{"formula": "Zr₅B₄As₂N₂", "sg": "P3̄m1", "xc": "r²SCAN", "cell volume V (Z = 1) [Å³]": 180.2}
{"formula": "Au-Cu compound Au₃Cu", "sg": "Pmmn", "xc": "HSE", "unit cell volume (8 atoms) [Å³]": 130.8}
{"formula": "In₃PAs₂", "sg": "P3m1", "xc": "PBE+D3(BJ)", "cell volume V [Å³]": 166.7, "number of formula units Z": 1}
{"formula": "strontium chromium oxide SrCrO₄", "sg": "P2₁/m", "xc": "r2SCAN+rVV10", "volume of the conventional unit cell (12 atoms) [Å³]": 171.2, "volume per atom [Å³]": 14.27}
{"formula": "copper bismuth chloride CuBiCl₄", "sg": "Cmmm", "xc": "r²SCAN", "volume of the unit cell (Z = 2) [Å³]": 303.1, "volume per atom [Å³]": 25.26}
{"formula": "MnP-type PtGe", "sg": "Pnma", "xc": "PET-OMAD-S (machine-learned potential)", "unit cell volume [Å³]": 129.1, "number of formula units Z": 4}
{"formula": "α-InCl", "xc": "r²SCAN", "unit-cell volume [Å³]": 1888, "number of formula units Z": 32}
{"formula": "Rh-Ni-Cu-Al compound RhNiCuAl₃", "sg": "Amm2", "xc": "SG4", "cell volume V (Z = 2) [Å³]": 156.3}
{"formula": "Ti-Ta-Cr-Ru compound TiTaCrRu", "sg": "P4mm", "xc": "r²SCAN", "unit cell volume (Z = 1) [Å³]": 59.04}
{"formula": "BaSiF₆", "sg": "R3̄m", "xc": "r²SCAN", "cell volume V (hexagonal axes) [Å³]": 313.4, "number of atoms in the cell": 24}
{"formula": "BaCa2Bi2", "sg": "P-3m1", "xc": "GGA-PBEsol", "volume of the unit cell [Å³]": 197.5, "number of formula units Z": 1}
{"formula": "manganese carbide Mn₃C₂", "sg": "R3̄c", "xc": "r²SCAN", "volume of the unit cell (hexagonal axes, 30 atoms) [Å³]": 286.2}